Calculated properties

r²SCAN predicts that Sr2MgGa2 in No. 127 has a crystal binding energy relative to isolated atoms of 2.51 eV per atom and a crystal density of 3.82 g/cc. r2SCAN+rVV10 gives CsLiNp2Te4 in Cmcm a crystal binding energy relative to isolated atoms of 4.15 eV per atom and a crystal density of 6.54 g/cc. r2SCAN+rVV10 predicts that KNpTeSe in R3m has a crystal binding energy relative to isolated atoms of 4.35 eV per atom and a crystal density of 5.94 g/cc. r2SCAN+rVV10 predicts that PdNpI6 in C2/m has a crystal binding energy relative to isolated atoms of 3.02 eV per atom, a crystal density of 5.87 g/cc and a formation enthalpy with spin-orbit coupling of -0.744 eV per atom.